With PBE, we obtain for t-HfO2 (remark: doubtful) a birefringence Δn (n_e − n_o) of -0.119.
With PBEsol, we obtain for Mg2 O6 Sn1 Ti1 in R3 a birefringence Δn (n_e − n_o) of -0.214.
With PBEsol, we obtain for alpha-CsCl in Pm-3m (under 6 GPa) a birefringence Δn (n_e − n_o) of 0.000.